First-principles data

r2SCAN meta-GGA predicts that tetragonal VCrCo (P4/nmm, no. 129) has an energy above the convex hull of 71 meV per atom, an atomization energy per atom of 4.33 eV per atom, a density of states at the Fermi energy of 0.74 per eV per atom, an unrenormalized Sommerfeld coefficient γ0 of 5.19 mJ/(mol K²) and a density of 7.37 g cm⁻³.
r2SCAN meta-GGA predicts that hexagonal Ti4SnSbN2 (P-6m2, no. 187) has an energy above the convex hull of 67 meV per atom, an atomization energy per atom of 5.42 eV per atom, a density of states at the Fermi energy of 0.63 per eV per atom, an unrenormalized Sommerfeld coefficient γ0 of 11.92 mJ/(mol K²), a density of 6.57 g cm⁻³ and a DFT+SOC formation energy of -1.151 eV per atom.